Calculated properties

vdW-DF2 gives Ge3Si3Sn2 (Cm, monoclinic) a volume of the unit cell of 448.8 Å³ and a number of formula units Z of 2.